{"compound": "OsTcO₆", "space_group": "P4/mmm", "method": "PBEsol", "volume of the conventional unit cell [Å³]": 103.2, "number of formula units Z": 1}
{"compound": "Ca₄Cu", "space_group": "Cmcm", "method": "PBEsol", "volume of the unit cell (20 atoms) [Å³]": 669.0}
{"compound": "cubic aluminum antimonide", "method": "r2SCAN", "volume of the unit cell (Z = 4) [Å³]": 236.4}
{"compound": "Mo₂Mn₂FeB₂", "space_group": "Pmmn", "method": "r2SCAN", "conventional cell volume (Z = 2) [Å³]": 161.8, "volume per atom [Å³]": 11.56}
{"compound": "Zr₂MoAg", "space_group": "P4/mmm", "method": "r2SCAN", "cell volume [Å³]": 77.75, "number of formula units Z": 1}
{"compound": "Nb₂Mg", "space_group": "I4/mmm", "method": "PET-OMAD-S (machine-learned potential)", "conventional cell volume [Å³]": 113.0, "number of formula units Z": 2}
{"compound": "Zr3Ti3Hg2", "space_group": "R32", "method": "PET-OMat-S (machine-learned potential)", "unit cell volume (hexagonal axes) [Å³]": 476.4, "number of formula units Z": 3}
{"compound": "Li₂TcCl₆", "space_group": "R-3", "method": "r2SCAN", "unit-cell volume (hexagonal axes, 27 atoms) [Å³]": 605.9}
{"compound": "wurtzite MgS", "space_group": "P63mc", "method": "r2SCAN+rVV10", "cell volume V [Å³]": 90.00, "number of atoms in the cell": 4, "volume per atom [Å³]": 22.50}
{"compound": "barite-type barium selenate", "method": "r2SCAN", "unit cell volume [Å³]": 380.2, "number of atoms in the cell": 24}
{"compound": "NbIrP", "space_group": "P-62m", "method": "PBEsol", "unit cell volume [Å³]": 128.5, "number of atoms in the cell": 9}
{"compound": "CaCdSn", "space_group": "P6₃/mmc", "method": "PBEsol", "unit cell volume [Å³]": 153.4, "number of atoms in the cell": 6, "volume per atom [Å³]": 25.57}
{"compound": "YAlGe", "space_group": "P-62m", "method": "r2SCAN", "volume of the unit cell [Å³]": 182.8, "number of formula units Z": 3}
{"compound": "MgIrSb", "space_group": "Pnma", "method": "r2SCAN", "unit cell volume [Å³]": 229.3, "number of formula units Z": 4, "volume per atom [Å³]": 19.11}
{"compound": "GeO2", "space_group": "P63/mmc", "method": "LDA", "unit-cell volume (12 atoms) [Å³]": 252.1, "volume per atom [Å³]": 21.01}
{"compound": "W₂VSi₂C₅", "space_group": "P3m1", "method": "HSE06", "volume of the conventional unit cell (Z = 1) [Å³]": 114.2}
{"compound": "Sc2InAl2N5", "space_group": "C2/m", "method": "r2SCAN", "volume of the unit cell [Å³]": 417.9, "number of formula units Z": 4, "volume per atom [Å³]": 10.45}
{"compound": "SiO₂ (silica)", "space_group": "C2/m", "method": "r2SCAN", "unit cell volume [Å³]": 343.7, "number of atoms in the cell": 24}
{"compound": "Lu₂Ga₂SiGe₃O₁₄", "space_group": "C2/m", "method": "SevenNet-0 (machine-learned potential)", "cell volume V [Å³]": 450.6, "number of formula units Z": 2}
{"compound": "UCuGe", "space_group": "P-6m2", "method": "CHGNet 0.3.0 (machine-learned potential)", "remark": "doubtful: it relaxed to a cell whose proportions differ from the given one's by over 8%", "unit cell volume [Å³]": 56.37, "number of atoms in the cell": 3}
{"compound": "Ti3NbMo2Al4", "space_group": "P1", "method": "r2SCAN", "unit-cell volume (10 atoms) [Å³]": 160.2}
{"compound": "AlB₄N₃As₂", "space_group": "R3m", "method": "r2SCAN", "volume of the unit cell (hexagonal axes, 30 atoms) [Å³]": 301.1}
{"compound": "La₂SiBr₂", "space_group": "R-3m", "method": "r2SCAN+D3(BJ)", "unit cell volume (hexagonal axes, 15 atoms) [Å³]": 501.8, "volume per atom [Å³]": 33.45}
{"compound": "CuTa₂Sb₃", "space_group": "P-4m2", "method": "MACE-MPA-0 (machine-learned potential)", "unit cell volume (6 atoms) [Å³]": 117.8, "volume per atom [Å³]": 19.64}